Computed values

Ni2SnSb (P-6m2)
functional: HSE06
volume of the conventional unit cell (Z = 1): 67.35 Å³

InGaAu$_{2}$S$_{6}$ (P1)
functional: GGA-PBEsol
cell volume: 219.7 Å³
number of formula units Z: 1

α-Ti (P6$_{3}$/mmc)
functional: PBE+D3
unit cell volume (2 atoms): 33.00 Å³
volume per atom: 16.50 Å³

BiScS$_{3}$ (Pnma)
functional: rev-vdW-DF2
conventional cell volume: 445.4 Å³
number of formula units Z: 4

Nb$_{3}$AlN$_{2}$ (P6$_{3}$/mmc)
functional: GGA-PBEsol
volume of the conventional unit cell: 154.9 Å³
number of formula units Z: 2

Sc3PS2 (Immm)
functional: r²SCAN
unit cell volume: 217.0 Å³
number of formula units Z: 2
volume per atom: 18.09 Å³

chalcopyrite CuAlTe$_{2}$
functional: HSE06
volume of the conventional unit cell (Z = 4): 442.8 Å³

Mo2Te3Se (P3m1)
functional: r²SCAN+rVV10
unit-cell volume: 145.9 Å³
number of formula units Z: 1

Al$_{2}$GaNP$_{2}$ (P3m1)
functional: revPBE+D3(BJ)
unit-cell volume: 100.8 Å³
number of formula units Z: 1

LiLa$_{3}$O (Pm-3m)
functional: r²SCAN
unit cell volume: 133.2 Å³
number of atoms in the cell: 5

zircon (ZrSiO$_{4}$)
functional: rigid-ion Morse (force field)
volume of the unit cell (24 atoms): 262.0 Å³
volume per atom: 10.92 Å³

Co$_{3}$IrGeSi$_{3}$ (R3)
functional: HISS
volume of the conventional unit cell (hexagonal axes, 24 atoms): 270.3 Å³

CaCdCo$_{4}$O$_{8}$ (F-43m)
functional: GGA-PBE
volume of the conventional unit cell: 604.6 Å³
number of atoms in the cell: 56

Lu$_{5}$Pt$_{2}$Sb (I4/mcm)
functional: r²SCAN
cell volume (Z = 4): 760.0 Å³

HfNbP2 (R3m)
functional: SCAN
unit-cell volume (hexagonal axes, 12 atoms): 202.2 Å³

Rb$_{3}$Ag$_{3}$As$_{2}$ (R-3m)
functional: r²SCAN+rVV10
cell volume (hexagonal axes, 24 atoms): 699.6 Å³
volume per atom: 29.15 Å³